At the r2SCAN level, TiVCr2N4 in Pm, no. 6 shows a theoretical density of 5.839 g cm⁻³, a mean NN distance of 2.074 Å, an a-axis lattice constant of 5.130 Å, a b-axis length of 5.934 Å, a lattice parameter c of 7.254 Å and a ∠(a, c) of the conventional cell of 90.02 °.
At the r2SCAN level, Y2Zn2Si3 in Cmcm, no. 63 shows a CIE 1976 lightness of 79, an a* value of 2, a yellowness (b*) of 2 and a CIELAB chroma of 3.
At the r²SCAN+U shifted to the HSE06 gap level, CaZnCo2F8 in Cmmm, no. 65 shows a long-wavelength limit of the optical refractive index n∞ of 1.50, an electronic contribution to the dielectric constant of 2.25, a real part of the complex refractive index at 589 nm of 1.51, a zero-frequency electronic birefringence Δn(0) of 0.025, an optical birefringence at 589 nm of 0.026 and a νd of 76.
According to PBEsol, TiCr2 in Fd-3m (+1% uniaxial strain along [111], other dimensions held) has an average DOS within approximately ±0.2 eV of the Fermi level of 0.543 states/eV per atom, an energy difference ΔE with respect to the unstrained lattice of 1.280 meV atom⁻¹ and a uniaxial tensile stress (negative in compression) of 3.175 GPa.
At the r2SCAN level, a neutral Pt-site vacancy in WMnPt6 in P4/mmm, no. 123 shows a net moment change per monovacancy (ΔM_vac) of 0.00 μ_B.
At the r²SCAN+rVV10 level, Bi4Te3Se3 in Cm, no. 8 (calculated at 300 K) shows a frequency at which the normalised accumulated lattice thermal conductivity for 100 nm crystallites reaches 50% of 29 1/cm and a frequency at which the normalised accumulated lattice thermal conductivity for 100 nm crystallites reaches 90% of 93 1/cm.
At the HSE06 with spin-orbit coupling where it matters, over all directions level, LiSrBi in Pnma, no. 62 (carriers: both) shows an effective mass of electrons of 0.42 m_e.
At the r2SCAN level, GdPaRh2 in P21/m shows a volume of 22 Å^3/atom.
At the r²SCAN+U level, MgCrBO4 in Pnma, no. 62 shows an average vibrational frequency of the magnesium atoms of 329 1/cm, an average vibrational frequency of the chromium atoms of 330 1/cm, an average vibrational frequency of the boron atoms of 805 1/cm and an average vibrational frequency of the oxygen atoms of 541 1/cm.
According to r²SCAN+rVV10, PbSn2Te3 in Immm, no. 71 has a volume of 33 Å^3/atom.
According to r2SCAN, Hf6MnGe2 in P-62m has an E_form of -0.4 eV/atom.
According to LDA, Sn2Zn3Se2Te3 in Imm2, no. 44 has a theoretical energy gap of 0.0 eV.
At the r2SCAN level, CdBeS2 in Pmc21, no. 26 shows a one-dimensional rms displacement of Cd atoms at 298 K of 0.107 Å, a one-dimensional rms displacement of Be atoms at 298 K of 0.100 Å and a one-dimensional rms displacement of S atoms at 298 K of 0.090 Å.
According to r2SCAN, beta-zirconium molybdate (under uniaxial strain of -0.8% in the [010] direction) has a lowest zone-center optical phonon frequency (negative if imaginary) of 65.49 1/cm, a ⟨ε∞⟩ of 4.578 and an isotropically averaged refractive index n(λ → ∞) of 2.140.
According to r²SCAN+rVV10, BaCaSnSb2 in Cmc21, no. 36 has a bulk modulus of 32 GPa.
At the r²SCAN+rVV10 level, LiSiB6 in Cmce, no. 64 shows a theoretical energy gap of 1.8 eV.